Simulation summary

Within DFT-HSE06, Nd3TaO7 (Cmcm) (remark: 4f moments left out) is found to have a net moment of 0.00 μB/atom.